Simulation summary

compound; symmetry; functional; result
monoclinic TiTaNb4; C2/m; r2SCAN; "unsigned quadrupole coupling constant (QCC) of Ta 292 MHz; Ta NQR frequency ν_NQR (highest line) 62.2 MHz"
Sr2ScAlS5; Cmc21; r2SCAN; "unsigned quadrupole coupling constant (QCC) of Al 5.52 MHz; Al NQR frequency ν_NQR (highest line) 1.51 MHz"